PBEsol predicts that Pd3NaAg2O6 (P2/m) has a lowest optical phonon frequency at Γ (imaginary shown as negative) of 90.39 cm-1. r²SCAN predicts that Sc6MgNi5 (Cmmm) has an interband ε2 at 0.5 eV of 71, an interband ε2 at 0.75 eV of 36, an interband ε2 at 1 eV of 20, an interband ε2 at 1.25 eV of 12, an interband ε2 at 1.5 eV of 7.4 and an interband ε2 at 2 eV of 7.8. r²SCAN gives MoGa5 (R-3c) a density of electronic states at εF of 0.21 per eV per atom. r2SCAN with HSE06 band edges gives Mg on the Te site in Sr2MgTeO6 (C2/m) (under the most favorable growth conditions for the defect) (remark: further charges may be stable) a formation energy ΔEf with the Fermi level at the center of the bandgap of 3.87 eV. r2SCAN+rVV10 gives K2SrZnBi2 (Pmc2_1) a partial DOS of Sr 4d states at EF per eV and Sr atom of 0.001, a partial DOS of Zn 3d states at EF per eV and Zn atom of 0.00, a partial DOS of Bi 6s states at EF per eV and Bi atom of 0.00 and a partial DOS of Bi 6p states at EF per eV and Bi atom of 0.010. PBEsol gives Cs4KH5 (R-3m) a lowest optical phonon frequency at Γ (imaginary shown as negative) of 26.11 cm-1, an orientationally averaged electronic relative permittivity εr,∞ of 3.256, a direction-averaged n(0) of 1.804 and a birefringence n∥ − n⊥ relative to the optic axis of 0.007. r2SCAN+rVV10 shifted to the HSE06 gap predicts that B18H16S2 (P2_1/c) has a principal refractive index at 589 nm (5° from a) of 1.86, a real part of the refractive index for E ∥ b at 589 nm of 1.90 and a principal refractive index at 589 nm (axis nearly normal to the ab plane) of 2.05. LDA gives C5H13Cl3N2Mg (P21) (remark: doubtful: it includes the strain energy of another functional's geometry) an enthalpy of formation of -0.58 eV per atom. r²SCAN gives CrCmPoO6 (P-31c) a Vzz(O) of 9.69 ×10²¹ V/m², a ηQ(O) of 0.74, an unsigned quadrupole coupling constant (QCC) of O of 6.00 MHz and a highest NQR transition frequency for O of 1.66 MHz. r²SCAN gives La2Cu2Au3 (Cmcm) a shortest Cu–Au bond length of 2.61 angstrom and a shortest La–Au bond length of 3.08 angstrom. r2SCAN+rVV10 gives Ca2CdSe3 (Cc) a ρ of 3.65 g/cm³, a signed distance to the hull of all other phases (positive above) of 252 meV/atom and a cohesive energy of 3.86 eV per atom. r2SCAN and r2SCAN+rVV10 gives Ge(BF4)2 (C2) (remark: signs depend on the cell's orientation) an ionic contribution to the electro-optic coefficient r61 of 6.37 pm/V, an ionic contribution to the electro-optic coefficient r41 of -5.37 pm/V, an ionic contribution to the electro-optic coefficient r43 of 5.35 pm/V, an ionic contribution to the electro-optic coefficient r63 of -2.45 pm/V, an ionic contribution to the electro-optic coefficient r32 of 1.73 pm/V and an ionic contribution to the electro-optic coefficient r22 of 2.00 pm/V.